DFT results

SevenNet-l3i5 (machine-learned potential) predicts that YNi2Zn4 [I4/mmm] has a lowest optical phonon at the zone centre (negative if imaginary) of 75.51 cm⁻¹. GGA-PBEsol gives InGaBAlP4 [Pm, monoclinic] (-1.2% uniaxial strain along [001]) a lowest optical phonon at the zone centre (negative if imaginary) of 57.93 cm⁻¹. PET-OMat-S (machine-learned potential) predicts that BeCdGe2As4 [I-4, tetragonal] (-1% uniaxial strain along [001]) has a lowest optical phonon at the zone centre (negative if imaginary) of 65.06 cm⁻¹. SevenNet-l3i5 (machine-learned potential) predicts that Zr6AgGa [Pm-3] has a lowest optical phonon at the zone centre (negative if imaginary) of 75.64 cm⁻¹.